Computed values

formula  space group  theory  result
tetragonal inverse spinel magnesium orthostannate  -  DFT-r2SCAN  powder SHG coefficient 0.00 pm/V; max. d_SHG (all polarizations parallel) 0.00 pm/V
orthorhombic ordered GeTe0.25Se0.75  Pmn21, orthorhombic  DFT-r2SCAN  powder SHG coefficient 588 pm/V; max. d_SHG (all polarizations parallel) 1299 pm/V; nonlinear optical Miller delta δ_M 0.024 pm/V